Computed values

Crystal & Space group & Case & Theory & Result \\
\hline
BaSrRuNbO$_{6}$ & F$\bar{4}$3m, #216 & - & PBEsol+DMFT at 600 K & magnetic-ion contribution to the states at the poorer edge of the DMFT gap (0 if there is no gap or a wide band sets it) 0.00 % \\
Nb$_{2}$Fe$_{3}$Sn & P6$_{3}$/mmc, #194 & double counting: fixed, bands: r2scan, kelvin: 600 & r²SCAN+DMFT at 600 K with a fixed double counting & magnetic-ion contribution to the states at the poorer edge of the DMFT gap (0 if there is no gap or a wide band sets it) 0.00 % \\
NiCo$_{2}$S$_{4}$ (nickel cobalt sulfide) & C2/m, #12 & - & PBEsol+DMFT at 600 K with a fixed double counting & magnetic-ion contribution to the states at the poorer edge of the DMFT gap (0 if there is no gap or a wide band sets it) 0.00 % \\
MnZn$_{2}$As$_{2}$ & Ibam, #72 & - & r²SCAN+DMFT at 600 K with a fixed double counting & magnetic-ion contribution to the states at the poorer edge of the DMFT gap (0 if there is no gap or a wide band sets it) 0.00 %; average long-lived magnetic moment of the Mn atoms from DMFT 4.07 μB \\
Co$_{2}$Ni & Fd$\bar{3}$m, #227 & double counting: fixed, bands: pbesol, kelvin: 600 & PBEsol+DMFT at 600 K with a fixed double counting & magnetic-ion contribution to the states at the poorer edge of the DMFT gap (0 if there is no gap or a wide band sets it) 0.00 % \\
CoNi$_{4}$GeTe$_{2}$ & R$\bar{3}$m, #166 & double counting: fixed, kelvin: 600 & r²SCAN+DMFT at 600 K with a fixed double counting & magnetic-ion contribution to the states at the poorer edge of the DMFT gap (0 if there is no gap or a wide band sets it) 0.00 % \\
FePd$_{3}$Si$_{2}$ & P2$_{1}$/m, #11 & double counting: fixed, bands: pbesol, kelvin: 600 & PBEsol+DMFT at 600 K with a fixed double counting & magnetic-ion contribution to the states at the poorer edge of the DMFT gap (0 if there is no gap or a wide band sets it) 0.00 % \\
W$_{5}$MnIr$_{6}$ & Pmm2, #25 & double counting: fixed, bands: r2scan, kelvin: 600 & r²SCAN+DMFT at 600 K with a fixed double counting & magnetic-ion contribution to the states at the poorer edge of the DMFT gap (0 if there is no gap or a wide band sets it) 0.00 % \\
Co$_{6}$Pd$_{2}$B & P4/mmm, #123 & double counting: fixed, bands: pbesol, kelvin: 600 & PBEsol+DMFT at 600 K with a fixed double counting & magnetic-ion contribution to the states at the poorer edge of the DMFT gap (0 if there is no gap or a wide band sets it) 0.00 %; average long-lived magnetic moment of the Co atoms from DMFT 1.25 μB \\
LaNiIrO$_{6}$ & P312, #149 & - & PBEsol+DMFT at 600 K & magnetic-ion contribution to the states at the poorer edge of the DMFT gap (0 if there is no gap or a wide band sets it) 0.00 % \\
MnGaB & Cmmm, #65 & - & PBEsol+DMFT at 600 K with a fixed double counting & magnetic-ion contribution to the states at the poorer edge of the DMFT gap (0 if there is no gap or a wide band sets it) 0.00 % \\